We ran HSE06 on LaPd₂Al₂ (P4/nmm, no. 129) and found that its density of states within about 0.2 eV of the Fermi level is 0.487 states/eV per atom.
When Nb₂Mo₂CN₃ (P3m1, no. 156) (P = 6 GPa) is calculated with r2SCAN, the density of states within about 0.2 eV of the Fermi level is 0.366 states/eV per atom.
When Cr₃C₂ (Cmcm, no. 63) (uniaxial strain ∥ [010]: +1.2%) is calculated with HLE17, the density of states within about 0.2 eV of the Fermi level is 0.852 states/eV per atom.
When ZrCo₃B (Pm-3m, no. 221) is calculated with PBEsol, the density of states within about 0.2 eV of the Fermi level is 0.235 states/eV per atom, the shear modulus (Hill average) is 107.3 GPa, the Young's modulus (Hill average) is 278.6 GPa, the elastic constant C11 is 449.3 GPa, the elastic constant C12 is 121.1 GPa and the elastic constant C44 is 80.20 GPa.
We ran MS2 on Hf₂PdN (P6₃/mmc, no. 194) and found that its density of states within about 0.2 eV of the Fermi level is 0.607 states/eV per atom.
We ran r2SCAN-L on Zr2PdNi3Al2 (P3m1) (remark: doubtful: the average over energy may be far from the value at the Fermi level itself, and can even change the other way) and found that its density of states within about 0.2 eV of the Fermi level is 0.668 states/eV per atom.
When HfCuSi (P6₃/mmc, no. 194) is calculated with LDA (VWN), the density of states within about 0.2 eV of the Fermi level is 0.380 states/eV per atom.
We ran r2SCAN+rVV10 on WPtCu (P4/nmm) and found that its density of states within about 0.2 eV of the Fermi level is 0.405 states/eV per atom.